Calculated properties

Formula, Space group, Method, Rigidity modulus [GPa], E-modulus [GPa], lab value
corundum-type In2O3, R-3c, DFT (r2SCAN), 68, 182, "In2O3 (phase not stated): Young's modulus = 160.03 GPa (film, 298 K, crystallised by plasma bombardment at -800 V bias, on glass, 30 nm indentation depth, nanoindentation)"